Computed values

TiHf<sub>4</sub>CN<sub>4</sub> [I4/m], N-site O (ON), 1/16 substitution by DFT (PBEsol) => density of states within about 0.4 eV of the Fermi level 0.315 states/eV per atom
La<sub>3</sub>PSe<sub>2</sub> [C2/c] by r2SCAN+rVV10 => absorption of a small sphere in water (400 to 700 nm) 11 μm²/μm³, absorption of a small sphere in water (700 to 1350 nm) 29 μm²/μm³
InGa5Al2P8 [R3m] by r2SCAN meta-GGA => energy of formation -0.54 eV per atom
GeO<sub>2</sub> [I4/m] by r2SCAN meta-GGA => electrons per atom (filled shells, Ge 4s) 0.6, band centre from the valence band top (filled shells, Ge 4s) -7.60 eV, electrons per atom (filled shells, Ge 4p) 0.9, band centre from the valence band top (filled shells, Ge 4p) -4.40 eV, electrons per atom (filled shells, O 2p) 5.0, band centre from the valence band top (filled shells, O 2p) -2.59 eV
MgCa<sub>3</sub>O<sub>4</sub> [Cmmm] by r2SCAN meta-GGA => elastic constant (C44) 88.0 GPa, elastic constant (C55) 77.1 GPa, elastic constant (C66) 88.9 GPa
TiFeRhGa [F-43m] by r2SCAN meta-GGA => shear modulus 114 GPa, Young's modulus 283 GPa, Poisson ratio 0.24, density 8.74 g/cm³, hydrostatic bulk modulus 184 GPa, universal anisotropy index 0.05
Al<sub>4</sub>InRhSc [P4/mmm] by r2SCAN meta-GGA => permittivity at 633 nm (ε1) 5.5, permittivity at 633 nm (ε2) 19
Sc<sub>5</sub>N<sub>4</sub> [I4/m], (0 0 1) surface by r2SCAN meta-GGA => surface energy 1.33 J/m²
TiBa<sub>2</sub>S<sub>4</sub> [P2<sub>1</sub>/m] by r2SCAN+rVV10 => electrons per atom (filled shells, Ba 5p) 6.0, band centre from the valence band top (filled shells, Ba 5p) -11.80 eV, electrons per atom (filled shells, Ti 3d) 2.7, electrons per atom (filled shells, S 3p) 5.0, band centre from the valence band top (filled shells, S 3p) -1.44 eV
C<sub>14</sub>H<sub>14</sub>MoO<sub>6</sub> [P-1] by r2SCAN+rVV10 => energy above hull 267 meV/atom, cohesive energy 5.02 eV/atom, density 1.82 g/cm³
RhHgRbCl<sub>6</sub> [P312] by HSE06 hybrid DFT => calculated band gap 3.60 eV
Ga<sub>4</sub>PdIr<sub>3</sub>Y<sub>2</sub> [P-4m2] by r2SCAN meta-GGA => shear modulus 30.7 GPa, Young's modulus 86.1 GPa, Poisson ratio 0.40, density 10.5 g/cm³, hydrostatic bulk modulus 148 GPa, universal anisotropy index 0.37
AlScLa<sub>2</sub>O<sub>6</sub> [P2<sub>1</sub>/c], O vacancy (VO), Wyckoff position 4e at (0.19, 0.01, 0.26) by r2SCAN with HSE06 band edges => unpaired electrons (charge +2) 0.00, unpaired electrons (charge +1) 1, unpaired electrons (charge 0) 0.00, unpaired electrons (charge -1) 1
CuBaSb<sub>3</sub> [Cmcm] by r2SCAN+rVV10 => absorption of a small sphere in water (400 to 700 nm) 14 μm²/μm³, absorption of a small sphere in water (700 to 1350 nm) 4.4 μm²/μm³
DyCu4In [F-43m], electrons by HSE06 hybrid DFT => highest power factor over relaxation time (300 K) 2.5 ×10¹⁰ W/(m K² s), highest power factor over relaxation time (600 K) 12 ×10¹⁰ W/(m K² s), highest power factor over relaxation time (900 K) 32 ×10¹⁰ W/(m K² s)
YOBr on HfSeS by r2SCAN+rVV10 with HSE06 band edges (remark: this method failed a lab check: barrier for holes) => hole barrier from the lower sheet into the upper 1.88 eV